monoclinic InPtSr₄ (space group C2/c) by DFT-r2SCAN => n(Pt 5d) per atom summed over filled states 9.6, Pt 5d-band center vs. EF (occupied states) -3.05 eV, n(In 5s) per atom summed over filled states 1.7, In 5s-band center vs. EF (occupied states) -5.18 eV, n(In 5p) per atom summed over filled states 3.5, In 5p-band center vs. EF (occupied states) -1.01 eV
monoclinic La₄B₄Br₅ (space group C2/m) by r²SCAN+rVV10 => elastic tensor component C44 23.5 GPa, elastic tensor component C55 9.8 GPa, elastic tensor component C66 14.3 GPa, elastic tensor component C15 4.6 GPa, elastic tensor component C25 6.6 GPa, elastic tensor component C35 11.0 GPa
rhombohedral Sn₂Ru₃Ta₂ (space group R3m) by DFT-r2SCAN => elastic tensor component C11 359 GPa, elastic tensor component C12 153 GPa, elastic tensor component C13 140 GPa, elastic tensor component C33 349 GPa, elastic tensor component C44 96.0 GPa, elastic tensor component C14 1.4 GPa
triclinic C₉H₁₂N₄O₄S (space group P1̄) by r²SCAN+rVV10 => Bader volume averaged over C sites 7.8 Å3, Bader volume averaged over H sites 5.5 Å3, Bader volume averaged over O sites 15.3 Å3, Bader volume averaged over N sites 13.8 Å3, Bader volume averaged over S sites 29.5 Å3
amorphous Al34Sn32In20Ga14 oxide by r²SCAN+rVV10 (remark: a learned potential made the glass) => clamped-ion relative permittivity 3.68, static dielectric constant ε0 11.6
Cu3Sn (space group Pm-3m) by r²SCAN+rVV10 => density of states within about 0.4 eV of the Fermi energy 0.276 states/eV per atom
orthorhombic Pb₂Ir₂Mg (space group Pmmn) by DFT-PBEsol => θD from the mean sound velocity 216.0 K
monoclinic Li₂Mg(CO₃)₂·2H₂O(100) (space group P2₁/c) by HSE06, as a correction to r²SCAN+rVV10 => E_vac − E_VBM (HSE06) 6.94 eV, surface electron affinity χ calculated with HSE06 0.11 eV
monoclinic C₈H₂₀AuF₆N₄P (space group C2/m), at 3 gigapascals by HSE06+D3 (remark: doubtful) => hole eff. mass (directional harmonic avg.) 2.762 m₀
NaLi3Pa2Te6 (space group C2/m) by r²SCAN+rVV10 => computed band-gap energy 0.64 eV
CuAu-ordered Ga₀.₅Al₀.₅N (space group P4̄m2), N_Ga center, at the allowed chemical potentials that minimize its formation energy by r²SCAN with HSE06 band edges => defect formation energy of the +2 charge state for EF at the valence band edge 6.13 eV, defect formation energy of the +1 charge state for EF at the valence band edge 7.13 eV, defect formation energy of the 0 charge state for EF at the valence band edge 9.28 eV, defect formation energy of the -1 charge state for EF at the valence band edge 11.65 eV, defect formation energy of the -2 charge state for EF at the valence band edge 15.58 eV
monoclinic NpK₂S₃ (space group C2/m) by r²SCAN+rVV10 => electron effective mass me* along the a direction 5.4 m₀